NaLi2Bi in Fm-3m, temperature: 300, bands: hse06, carriers: electrons, doping: 19
functional: r2SCAN's bands fitted to HSE06's (with spin-orbit coupling)
HSE06+SOC band gap of the bands used: 0.21 eV

MgZn2S3 in Cmc21
functional: r2SCAN's bands fitted to HSE06's (with spin-orbit coupling)
HSE06+SOC band gap of the bands used: 3.86 eV

LiZr2N3 in Cmcm
functional: r2SCAN's bands fitted to HSE06's (with spin-orbit coupling)
HSE06+SOC band gap of the bands used: 1.34 eV

rhenium ditelluride in P-1
functional: r2SCAN's bands fitted to HSE06's (with spin-orbit coupling)
HSE06+SOC band gap of the bands used: 0.81 eV

chalcopyrite ZGP in I-42d
functional: r2SCAN's bands fitted to HSE06's (with spin-orbit coupling)
HSE06+SOC band gap of the bands used: 1.92 eV

TlLaSe2 in R-3m
functional: r2SCAN's bands fitted to HSE06's (with spin-orbit coupling)
HSE06+SOC band gap of the bands used: 2.05 eV

Ba3GaN3 in P63/m, temperature: 900, bands: hse06, carriers: electrons, doping: 19
functional: r2SCAN's bands fitted to HSE06's (with spin-orbit coupling)
HSE06+SOC band gap of the bands used: 1.18 eV

BiSb3Te6 in R-3m, temperature: 600, bands: hse06, carriers: holes, doping: 19
functional: r2SCAN's bands fitted to HSE06's (with spin-orbit coupling)
HSE06+SOC band gap of the bands used: 0.14 eV